- trigonal Cs₂Ga₂Sb₂O₇ (#164): r2SCAN net moment 0.00 μB/atom
- trigonal ordered Ba₀.₅Sr₀.₅ZnOSe (#156), aluminum-for-zinc substitution, 1c site (2/3, 1/3, 0.77): HSE06 transition level above valence band (+1/0) 3.11 eV, transition level below conduction band (+1/0) 0.03 eV
- tetragonal LaCrAsO (#129): r2SCAN highest phonon frequency 520 cm-1, mean phonon frequency 207 cm-1, Debye temperature of the mean phonon frequency 398 K, widest phonon gap 24 cm-1, zero point energy 38.6 meV/atom, isochoric specific heat at 298 K 0.320 J/(g K)
- triclinic Y₂CuGe₄O₁₂ (#2), 600 K: r2SCAN median free path (heat carriers) 9.0 nm, median speed (heat carriers) 2.8 km/s, median lifetime (heat carriers) 2.9 ps
- monoclinic SrAl₂O₄, n-type conduction: r2SCAN+SOC Seebeck coefficient at 600 K (doping 1e+18 per cm³) -477 μV/K, Seebeck coefficient at 600 K (doping 1e+19 per cm³) -282 μV/K, Seebeck coefficient at 600 K (doping 1e+20 per cm³) -112 μV/K
- triclinic C₂₀H₁₄N₄O₄ (#2): r2SCAN+rVV10 nearest neighbours (C–H) 1.08 Å, nearest neighbours (O–N) 1.23 Å, nearest neighbours (C–N) 1.28 Å, nearest neighbours (C–C) 1.38 Å
- HfZr3O8 (I-42m), electrons: r2SCAN+SOC highest power factor over relaxation time (300 K) 7.2 ×10¹⁰ W/(m K² s), highest power factor over relaxation time (600 K) 26 ×10¹⁰ W/(m K² s), highest power factor over relaxation time (900 K) 43 ×10¹⁰ W/(m K² s)
- tetragonal Ag₂MgSiS₄ (#121), positive charge carriers (holes): r2SCAN+SOC highest power factor over relaxation time (300 K) 13 ×10¹⁰ W/(m K² s), highest power factor over relaxation time (600 K) 32 ×10¹⁰ W/(m K² s), highest power factor over relaxation time (900 K) 41 ×10¹⁰ W/(m K² s)
- cubic cobalt rhodium oxide (Co₃Rh₄O₁₂) (#204): r2SCAN+U nearest neighbours (Co–O) 1.84 Å, nearest neighbours (Rh–O) 1.98 Å
- tetragonal PbIF (#129): r2SCAN+rVV10 vibrational free energy (50 K) 19 meV/atom, vibrational free energy (100 K) 11 meV/atom, vibrational free energy (200 K) -20 meV/atom, vibrational free energy (298 K) -62 meV/atom, vibrational free energy (600 K) -236 meV/atom, vibrational free energy (1000 K) -526 meV/atom
- BaMgF₄(010) [Cmc2₁]/Ba₂ZnN₂(110) [I4/mmm] interface: r2SCAN+rVV10 with HSE06 band edges valence offset (film less substrate) -6.49 eV, conduction offset (film less substrate) 1.79 eV
- anti-CdI2-type Ti₂O, uniaxially strained by +2% along [11̄00], zero transverse strain: OFR2 theoretical band gap 0.00 eV
- monoclinic barium copper indium nitride (Ba₆CuIn₂N) (#12): r2SCAN resistivity times mean free path along worst axis 56.6 ×10⁻¹⁶ Ω m², spin polarisation of current -55 %
- cubic intermetallic Ni₂AuGa (#225): PBEsol energy of formation -0.20 eV/atom
- tetragonal potassium lead oxide (K₆PbO₅) (#107): r2SCAN volume 18.6 Å³/atom
- triclinic lithium protactinium molybdenum oxide (Li₂PaMoO₆) (#2): r2SCAN electrons per atom (filled shells, Pa 6d) 1.6, band centre from the valence band top (filled shells, Pa 6d) -5.43 eV, electrons per atom (filled shells, Pa 5f) 1.5, band centre from the valence band top (filled shells, Pa 5f) -3.98 eV, electrons per atom (filled shells, Mo 4d) 3.5, band centre from the valence band top (filled shells, Mo 4d) -5.39 eV